DFT (PBE) gives In₂Ga₃AlAs₆ in C2 a unit-cell volume (Z = 2) of 612.2 Å³.
r2SCAN+rVV10 gives Cu₃As₂ in P4̄2₁m a unit cell volume (Z = 2) of 163.8 Å³.
DFT (PBE) predicts that YAl₅N₆ in R32 has a unit cell volume (hexagonal axes, 36 atoms) of 402.5 Å³.
r2SCAN+rVV10 predicts that RbKS in Pnma has a unit cell volume of 379.8 Å³ and a number of atoms in the cell of 12.